Calculated properties

formula	space group	system	functional	E − E$_{rocksalt}$ [meV atom⁻¹]
SrO	P6$_3$/mmc	started as P63/mmc	r2SCAN+D3(BJ)	104.6